Computed values

Task: estimate the G₀W₀@r²SCAN result for SnCdK2O4 in C2.
Answer: quasi-particle gap from single-shot GW 3.89 eV